DFT results

Compound, Space group, System, Functional, Remark, "Share of antisites at 1000 K by a learned potential's cluster expansion, scaled to DFT [%]", "Ordering energy by a learned potential's cluster expansion, scaled to DFT [meV per atom]"
Sn2LiTe3, "Immm, orthorhombic", pair: Li Sn, "PET-MAD, in a cluster expansion on structures that the potential relaxed and DFT didn't", not scaled to DFT, 66.7, 5